Simulation summary

VRbI6 (C2/m); TM; cell volume: 649.1 Å³; number of formula units Z: 2
IrS2 (Pnma); PET-MAD (a learned potential that was trained on r²SCAN), at its own relaxed structure and not DFT's; cell volume (Z = 8): 405.8 Å³
Au2MgC2 (P-3m1); revPBE; cell volume: 74.01 Å³; number of atoms in the cell: 5; volume per atom: 14.80 Å³
Sr2PbO3 (Immm); DFT-r2SCAN; cell volume (12 atoms): 210.5 Å³